DFT results

We ran r²SCAN+rVV10 on Ca2LaAgSe4 (P2/m) and found that its V/N is 26.1 Å³/atom.
When F-43m AlSb(110) on R-3m KPrO2(10-14) is calculated with r²SCAN+rVV10 with HSE06 band edges (remark: 4f levels left out), the valence band offset of AlSb with respect to KPrO2 is 1.87 eV and the conduction band offset of AlSb with respect to KPrO2 is -1.60 eV.
We ran r2SCAN on CaAu2GeS2Se2 (P2_12_12) and found that its V/N is 24.9 Å³/atom.
We ran r²SCANh on Ag2HgSiSe2S2 (P1) and found that its computed E_g is 1.73 eV.
When cubic spinel CdCr2O4 is calculated with r²SCAN+rVV10, the cohesive energy per atom is 5.06 eV/atom.
When La7Ni8ScO16(O2)8 (P1) is calculated with r²SCAN+U, the magnetic moment per atom is 0.00 Bohr magnetons per atom.
We ran r²SCAN+rVV10 on B1 PbSe (remark: without LO-TO splitting) and found that its top zone-centre optical mode is 44 1/cm. As measured, it has a zone-centre TO phonon of 5.4 meV (far-infrared reflection).
When AgW2O2F9 (P2/c) is calculated with r²SCAN+rVV10 shifted to the HSE06 gap, the principal refractive index at 589 nm (5° from a) is 1.69, the refractive index n_b at 589 nm is 1.71 and the refractive index approximately perpendicular to (001) at a wavelength of 589 nm is 1.81.
When CuP10 (P-1) is calculated with r²SCAN+rVV10, the hull distance is 0.0 meV atom⁻¹, the cohesive energy of the solid is 3.67 eV/atom and the volumetric mass density is 2.79 g/cm³.
We ran r²SCAN+rVV10 on RbUSe2F (P2_1/m) and found that its mean atoms-in-molecules (AIM) basin volume for Rb is 28.1 Å^3, its mean atoms-in-molecules (AIM) basin volume for U is 20.5 Å^3, its mean atoms-in-molecules (AIM) basin volume for Se is 40.5 Å^3 and its mean atoms-in-molecules (AIM) basin volume for F is 17.0 Å^3.
When SrEuMnO4 (I4mm) is calculated with r²SCAN+U, the current spin polarisation P is -97 %.
When Ba6As3IBr2 (C2/m) is calculated with r²SCAN+rVV10, the formation energy is -1.84 eV/atom.
When amorphous (ZnO)0.56(SiO2)0.3(SnO2)0.14 is calculated with r²SCAN+rVV10 (remark: a learned potential made the glass), the harmonic vibrational heat capacity per unit mass at 500 K is 0.621 J/g·K and the harmonic vibrational heat capacity per unit mass at 600 K is 0.647 J/g·K.
We ran r2SCAN on Tb3Cu3Sb4 (I-43d) and found that its number of 5d electrons per terbium atom in filled states is 2.3, its DOS-weighted average of E − E_VBM over occupied Tb 5d states is -2.79 eV, its number of 3d electrons per copper atom in filled states is 9.7, its DOS-weighted average of E − E_VBM over occupied Cu 3d states is -3.56 eV, its number of 5s electrons per antimony atom in filled states is 1.6 and its DOS-weighted average of E − E_VBM over occupied Sb 5s states is -9.54 eV.
When Ti8ON4 (P-4m2) is calculated with r2SCAN, the formation energy is -1.70 eV/atom.
We ran Eliashberg theory (on r²SCAN's linear response, with PBEsol's spin-orbit correction) on ZrTa2C3 (P-3m1) (spin-orbit: if heavy) and found that its T_c (isotropic Migdal–Eliashberg) is 6.4 K, its superconducting transition temperature from anisotropic Eliashberg theory in r2SCAN, including any correction for spin-orbit coupling is 6.4 K, its total EPC strength is 0.69, its logarithmic average phonon frequency ω_log in r2SCAN, including any spin-orbit correction is 25.6 meV, its Sommerfeld constant from r2SCAN with any spin-orbit coupling correction included is 6.36 mJ/(mol K²) and its London magnetic penetration depth of the defect-free crystal (r2SCAN plus any SOC correction) is 41 nm.
We ran r2SCAN on Mg4MoRh5 (P4/mmm) and found that its wavelength at the reflectance minimum is 390 nm and its dip reflectance is 48 %.
We ran r2SCAN on Ga4PAs3 (P-43m) and found that its lowest optical phonon frequency at Γ (imaginary shown as negative) is 88.64 1/cm, its isotropic average of the lattice thermal conductivity tensor at 300 K is 39.11 W/m·K and its directionally averaged lattice thermal conductivity at 300 K without isotope scattering is 39.88 W/m·K.
We ran r²SCAN+U on NiGaTeO6 (P-31c) and found that its electric field gradient V_zz at Ni is 4.89 ×10²¹ V/m², its asymmetry parameter of the electric field gradient at Ni is 0.21, its magnitude of the Ni quadrupole coupling constant is 19.2 MHz, its Ni NQR frequency ν_NQR (highest line) is 9.65 MHz, its electric field gradient V_zz at Ga is -3.58 ×10²¹ V/m² and its asymmetry parameter of the electric field gradient at Ga is 0.87.
We ran r²SCAN with HSE06 band edges on a Pd/AlP(001) stack (remark: this method failed a lab check: a barrier's change between two contacts on one III–V crystal; this method failed a lab check: a barrier's change between two nitrides or other such compounds on Si or Ge) and found that its n-type Schottky barrier height is 0.87 eV and its p-type Schottky barrier height is 1.39 eV.
We ran r2SCAN on Ag6AuSc5(SeO4)12 (C2/m) and found that its magnetic moment per atom is 0.00 Bohr magnetons per atom.
When Tl2CuSnS4 (I-4) is calculated with r²SCAN+rVV10, the computed E_g (direct) is 0.46 eV and the computed band gap with SOC is 0.30 eV.
We ran r²SCAN+rVV10 with HSE06 band edges on Rh(111) in contact with Sr-terminated orthorhombic perovskite-structured SrSnO3(010) and found that its n-type Schottky barrier height is 0.694 eV.
We ran r²SCAN with HSE06 band edges on interstitial Be in wurtzite BeTe (P63mc) (in the growth that favours it most) and found that its defect formation energy of the -4 charge state for E_F at the valence band edge is 15.46 eV.